Computed values

Q: What does optB88-vdW give for rhombohedral Hg2Zn3S2Te3 in R3m?
A: The cell volume (hexagonal axes) is 829.1 Å³ and the number of formula units Z is 3.

Task: estimate the MACE-MPA-0 (machine-learned potential) result for orthorhombic Zn3SiTe in Pmmm (remark: doubtful: it relaxed to a cell whose proportions differ from the given one's by over 8%).
Answer: cell volume (5 atoms) 113.0 Å³

Task: estimate the DFT (PBEsol) result for monoclinic VBiO5 in C2/c.
Answer: volume of the unit cell 444.3 Å³ and number of formula units Z 4

Task: estimate the DFT (PBE) result for cubic Fe3Pd in Pm-3n.
Answer: cell volume 105.0 Å³ and number of atoms in the cell 8

Task: estimate the r2SCAN+rVV10 result for C11H16N2O2SiW in P-1.
Answer: cell volume V (66 atoms) 676.5 Å³

Task: estimate the DFT (PBE) result for TlAlSe2 in C2/c.
Answer: unit cell volume 483.0 Å³ and number of atoms in the cell 16

Task: estimate the DFT (r2SCAN) result for rhombohedral Sn4GeSe5 in R-3m.
Answer: cell volume V (hexagonal axes) 785.7 Å³ and number of formula units Z 3

Q: What does PET-OMAD-S (machine-learned potential) give for L12 TiPt3?
A: The cell volume V is 59.20 Å³ and the number of formula units Z is 1.